First-principles data

[MACE-MPA-0 (machine-learned potential)] CdSn2ZnO4 (space group Pmm2, no. 25) (remark: doubtful: it relaxed to a cell whose proportions differ from the given one's by over 8%): volume of the conventional unit cell = 129.3 Å³, number of atoms in the cell = 8, volume per atom = 16.17 Å³
[MACE-MPA-0 (machine-learned potential)] MnRuPtCo (space group P4mm, no. 99) (remark: not the ground state): volume of the conventional unit cell = 54.49 Å³, number of atoms in the cell = 4
[r²SCAN] chalcopyrite CuInS2 (space group I-42d): volume of the conventional unit cell = 339.4 Å³, number of formula units Z = 4, volume per atom = 21.21 Å³
[GGA-PBEsol] La2Ni2AsP (space group Amm2, no. 38): volume of the conventional unit cell = 230.6 Å³, number of formula units Z = 2
[r²SCAN+rVV10] CaGa2Te4 (space group P4/nbm): volume of the conventional unit cell (14 atoms) = 432.9 Å³
[r²SCAN+U] MnVO4 (space group I41md, no. 109): volume of the conventional unit cell = 229.7 Å³, number of atoms in the cell = 24
[r²SCAN+rVV10] famatinite Cu3SbS4 (space group I-42m): volume of the conventional unit cell (Z = 2) = 305.8 Å³
[MACE-MPA-0 (machine-learned potential)] Ba2TiSnO6 (space group Fm-3m): volume of the conventional unit cell (Z = 4) = 550.7 Å³